With HSE06, we obtain for NaMg6AlGe3O13(OH)F (P-1, No. 2) an IR intensity of the strongest mode (HSE06) of 1447 km/mol per formula unit, a ΣI_IR/V (all modes, HSE06) of 45.99 km/mol per Å³, a relative contribution of the most intense peak to the total infrared intensity at the HSE06 level of 10 % and a HSE06 maximum zone-center phonon frequency without the non-analytical term correction of 3880 cm^-1.